First-principles data

compound, space group, theory, result
zinc-blende GaAs, F-43m, HSE06, conventional cell volume 183.5 Å³; number of formula units Z 4; volume per atom 22.94 Å³
ordered SrSe0.25S0.75, "Pm-3m, No. 221", SevenNet-l3i5+D3(BJ) (machine-learned potential), conventional cell volume 221.6 Å³; number of atoms in the cell 8; volume per atom 27.69 Å³